DFT results

Formula, Symmetry, Functional, Remark, Result
orthorhombic PdSn2, No. 58, HSEsol, -, volume of the unit cell (6 atoms) 130.7 Å³
zinc-blende ZnSe, F-43m, WC, -, unit cell volume (8 atoms) 178.4 Å³
monoclinic Na2YScSe3S, No. 6, PBEsol, -, volume of the conventional unit cell (Z = 1) 184.0 Å³; volume per atom 23.00 Å³
Rb2LiAlF6, P-3m1, r2SCAN, -, cell volume 145.8 Å³; number of formula units Z 1
trigonal LaCu2InO4, No. 164, r2SCAN, -, cell volume V (8 atoms) 128.2 Å³
tetragonal Ca4Ir2InGaN2, No. 139, rMS-RPBEl, -, cell volume 404.2 Å³; number of formula units Z 2; volume per atom 20.21 Å³
monoclinic C4H6Te4, No. 14, r²SCAN+rVV10, -, unit cell volume (Z = 2) 423.1 Å³
hexagonal ScZrSe2, No. 187, PBEsol, -, unit cell volume (Z = 1) 78.52 Å³; volume per atom 19.63 Å³
tetragonal MoTaNbC3, No. 107, PBEsol, -, unit cell volume 128.6 Å³; number of formula units Z 2; volume per atom 10.72 Å³
monoclinic Cs2PrSmSe4, No. 10, r²SCAN+rVV10, -, volume of the conventional unit cell (Z = 1) 272.0 Å³
rhombohedral MgMnSSe, No. 160, MACE-MPA-0 (machine-learned potential), not the ground state, "volume of the conventional unit cell (hexagonal axes, 12 atoms) 233.6 Å³"
hexagonal BaCdOSe, No. 186, r²SCAN+rVV10, -, unit-cell volume (Z = 2) 199.9 Å³
orthorhombic CaMg2Pt, No. 63, r2SCAN, -, cell volume V 362.6 Å³; number of atoms in the cell 16
tetragonal TiFe4Ni15, No. 123, r2SCAN, -, cell volume V (20 atoms) 219.4 Å³
Ta2CoAl, Pmmm, PBE, -, conventional cell volume 61.71 Å³; number of formula units Z 1
tetragonal HfPtAg, No. 107, LDA, -, unit cell volume 101.4 Å³; number of atoms in the cell 6
ZnSiN2, P3m1, PBEsol, -, unit cell volume (4 atoms) 41.80 Å³
tetragonal Mn3CoSn8, No. 89, r2SCAN, -, cell volume (Z = 1) 247.8 Å³
A15 Cr3Ga, No. 223, rev-vdW-DF2, -, volume of the conventional unit cell (Z = 2) 95.12 Å³
Mn5Si4O14, P-1, r²SCAN+U, -, cell volume (Z = 2) 583.3 Å³
Bi5SbTe9, Cm, PET-MAD-S 1.6+D3(BJ) (machine-learned potential), -, unit-cell volume 1041 Å³; number of atoms in the cell 30
trigonal ScInGa2N4, No. 156, LAK, -, volume of the conventional unit cell 109.1 Å³; number of formula units Z 1
orthorhombic TaMo2ReSe8, No. 25, r²SCAN+D3(BJ), -, unit-cell volume 246.3 Å³; number of formula units Z 1
monoclinic Hf3Ta3W2C8, No. 10, MACE-MPA-0 (machine-learned potential), -, volume of the conventional unit cell (16 atoms) 182.8 Å³